| Formula | Method | Result |
|---|---|---|
| Pm-3m YB6(110) on F-43m BAs(110) | r²SCAN+rVV10 | shortest interfacial contact distance 1.71 Å; interface dipole potential step ΔV 0.61 eV |
| V₈N(210) (P4₂/mnm) on a MgF₂(110) (P4₂/mnm) substrate | r²SCAN+rVV10 | shortest interfacial contact distance 2.07 Å; interface dipole potential step ΔV 0.13 eV |
| AlP(100) (F-43m) on a ZnSiAs₂(100) (I-42d) substrate, lattice match 3 | r²SCAN+rVV10 | shortest interfacial contact distance 2.32 Å; interfacial dipole shift 0.39 eV |
| NbN(100) (Fm-3m) on a ZnO(10-10) (P6₃mc) substrate | r²SCAN+rVV10 | shortest interfacial contact distance 2.17 Å; interface dipole potential step ΔV -1.11 eV |